First-principles data

With DFT-r2SCAN, we obtain for HgCd2ZnSb4 (P21) a total magnetic moment of 0.00 μB/formula unit.
With DFT-r2SCAN, we obtain for HgW2Se2S2 (Pm) a M_tot of 0.00 μB per formula unit.
With DFT-r2SCAN, we obtain for Li2TiV3O8 (R-3m) a total magnetic moment of 0.00 μB per formula unit.
With DFT-PBE, we obtain for chromium disilicide (Fddd) a total magnetic moment of 0.00 μB per formula unit.